formula & symmetry & method & result \\
\hline
Tl2GaAlSe4 & P-4m2 & r2SCAN+rVV10 & cell volume V 206.0 Å³; number of formula units Z 1 \\
Co$_{2}$FeZr$_{2}$ & No. 71 & PBEsol & cell volume V 148.5 Å³; number of atoms in the cell 10 \\
HfSb$_{5}$Y$_{3}$ & No. 193 & r2SCAN+rVV10 & cell volume V 462.6 Å³; number of formula units Z 2 \\
In$_{3}$Li$_{3}$Sn$_{5}$ & No. 186 & r2SCAN+rVV10 & cell volume V 583.2 Å³; number of formula units Z 2 \\
H$_{3}$I$_{3}$N$_{2}$ & No. 11 & r2SCAN+D4 & cell volume V 331.8 Å³; number of formula units Z 2 \\
MgHg4O5 & I-4 & r2SCAN & cell volume V 326.7 Å³; number of formula units Z 2 \\
BiCuRb$_{2}$ & No. 63 & MACE-MPA-0 (machine-learned potential) & cell volume V (Z = 4) 623.7 Å³; volume per atom 38.98 Å³ \\
Ge$_{2}$La$_{3}$Nb$_{2}$ & No. 10 & r2SCAN & cell volume V (Z = 11) 2016 Å³ \\
N$_{2}$ScTi & No. 227 & r2SCAN & cell volume V (Z = 16) 659.2 Å³; volume per atom 10.30 Å³ \\
Ge$_{3}$La$_{2}$Rh$_{4}$Zn & No. 115 & HSE06 & cell volume V 183.9 Å³; number of formula units Z 1 \\
tantalum(V) oxide (Ta$_{2}$O$_{5}$) & No. 139 & PW91 & cell volume V 268.5 Å³; number of atoms in the cell 14 \\
Cl$_{6}$HgPb & No. 148 & optB88-vdW & cell volume V (hexagonal axes, Z = 3) 641.0 Å³ \\